- TaTiHf2Si4 (space group No. 25): GGA-PBE unit cell volume 131.9 Å³, number of atoms in the cell 8, volume per atom 16.48 Å³
- MnFeRh2 (space group P4/mmm): PW91 unit cell volume 55.21 Å³, number of formula units Z 1, volume per atom 13.80 Å³
- C49 zirconium disilicide: r²SCAN unit cell volume 201.0 Å³, number of atoms in the cell 12
- RbKI2BrCl (space group No. 1): r²SCAN unit cell volume 502.0 Å³, number of formula units Z 2
- Ag3Te2 (space group No. 113): r²SCAN unit cell volume 262.4 Å³, number of formula units Z 2
- Cr8Mg3AgF48 (space group No. 2): r2SCAN+U+rVV10 unit cell volume (60 atoms) 719.4 Å³, volume per atom 11.99 Å³
- In2Sr6O (space group No. 225): r2SCAN+rVV10 unit cell volume (Z = 4) 1188 Å³
- CoIn2F4 (space group No. 139): r²SCAN unit cell volume (14 atoms) 231.4 Å³
- CrHfN2 (space group No. 187): PET-OMat-S (machine-learned potential) unit cell volume 39.46 Å³, number of formula units Z 1
- strontium magnesium fluoride (space group No. 123): SevenNet-l3i5 (machine-learned potential) unit cell volume (Z = 1) 81.28 Å³
- HgCuO2 (space group No. 14): r2SCAN+U unit cell volume (8 atoms) 103.9 Å³
- Al2Sn2Si2O11 (space group P-1): SevenNet-l3i5+D3(BJ) (machine-learned potential) unit cell volume (17 atoms) 244.5 Å³, volume per atom 14.38 Å³
- MgCu4O5 (space group No. 87): r²SCAN unit cell volume (20 atoms) 200.4 Å³, volume per atom 10.02 Å³
- Cr2IrRh (space group P4/mmm): MS-PBEl unit cell volume (4 atoms) 50.44 Å³, volume per atom 12.61 Å³
- Ag5Ca3 (space group No. 189): r²SCAN unit cell volume 191.3 Å³, number of atoms in the cell 8, volume per atom 23.91 Å³
- zinc indium selenide (space group No. 111): HSE06 unit cell volume (7 atoms) 193.0 Å³, volume per atom 27.58 Å³